vdW-DF2 predicts that CrOCl (chromium(III) oxide chloride) (space group Pmmn) has a spin moment of Cr of 2.40 μB.
When ZnCr2Se4 (Fd-3m) is measured, the ordered moment is 3 μB (for Cr, 4.2 K). r2SCAN meta-GGA gives spinel ZnCr2Se4 a spin moment of Cr of 2.92 μB.